formula & symmetry & functional & result \\
\hline
AlGaAu$_{2}$ & R3m & DFT-r2SCAN & conventional cell volume (hexagonal axes) 217.2 Å³; number of atoms in the cell 12 \\
Ti$_{2}$ScSb & Cmcm & DFT-r2SCAN & conventional cell volume 323.4 Å³; number of formula units Z 4 \\
ScSnSbS$_{4}$ & F222 & PET-MAD-S 1.6 (machine-learned potential) & conventional cell volume 654.0 Å³; number of atoms in the cell 28 \\
U$_{2}$NaK$_{3}$Te$_{6}$ & C2/m & r2SCAN+rVV10 & conventional cell volume 862.8 Å³; number of atoms in the cell 24 \\
NbTiBa$_{2}$O$_{6}$ & Fm$\bar{3}$m & DFT-PBE & conventional cell volume (Z = 4) 542.1 Å³ \\
Zn$_{2}$MgBa$_{3}$B$_{3}$O$_{9}$F$_{3}$ & R3 & DFT-PBE & conventional cell volume (hexagonal axes, Z = 3) 883.5 Å³; volume per atom 14.02 Å³ \\
MgBi2 & C2/m & r2SCAN+rVV10 & conventional cell volume 347.9 Å³; number of atoms in the cell 12 \\
lanthanum cobaltite & R$\bar{3}$c & DFT-r2SCAN & conventional cell volume (hexagonal axes) 330.3 Å³; number of formula units Z 6 \\
PrNi4Cd & F-43m & DFT-r2SCAN & conventional cell volume (Z = 4) 355.0 Å³ \\
Th2Mn2Ge2C & C2/m & DFT-r2SCAN & conventional cell volume (Z = 2) 265.4 Å³ \\
CuKO & I4/mmm & SOGGA & conventional cell volume 461.9 Å³; number of atoms in the cell 24 \\
rhodium sulfate & R$\bar{3}$ & DFT-r2SCAN & conventional cell volume (hexagonal axes) 1270 Å³; number of formula units Z 6; volume per atom 12.45 Å³ \\